Computed values

At the GGA-PBE level, PtAgSn2 (P-3m1, No. 164) shows a volume of the conventional unit cell of 89.83 Å³ and a number of atoms in the cell of 4.
At the GGA-PBEsol level, Co3CuNi (Cm, No. 8) shows a volume of the conventional unit cell of 105.8 Å³, a number of formula units Z of 2 and a volume per atom of 10.58 Å³.
According to HSE, MgPb2SnS4 (P2/m) has a unit-cell volume of 190.8 Å³, a number of formula units Z of 1 and a volume per atom of 23.86 Å³.
According to r²SCAN, GaOF (Fddd, No. 70) has a unit cell volume of 469.0 Å³ and a number of formula units Z of 16.
At the r²SCAN level, KBaScF6 (P3, No. 143) shows a cell volume (9 atoms) of 135.1 Å³.
According to r²SCAN, NaTi9Ta3C8O6 (P31m, No. 157) has a unit cell volume of 321.3 Å³ and a number of atoms in the cell of 27.
According to r²SCAN, TiTaC2 (P4/mmm, No. 123) has a unit cell volume (4 atoms) of 42.62 Å³.
According to SevenNet-0 (machine-learned potential), BaRh2P2 (I4/mmm, No. 139) has a unit cell volume (Z = 2) of 206.1 Å³ and a volume per atom of 20.61 Å³.
At the PBE+U level, MgCoCrO4 (Pnma) shows a unit cell volume of 259.6 Å³ and a number of formula units Z of 4.
According to GGA-PBEsol, Cr2CoIrC (C2/m, No. 12) has a unit cell volume of 208.6 Å³ and a number of formula units Z of 4.
At the PET-OMat-S (machine-learned potential) level, Nb2AlN (P6_3/mmc, No. 194) shows a volume of the unit cell of 114.1 Å³ and a number of atoms in the cell of 8.
According to LDA, PtLiAgH2 (C2/c, No. 15) has a unit cell volume of 204.3 Å³, a number of formula units Z of 4 and a volume per atom of 10.22 Å³.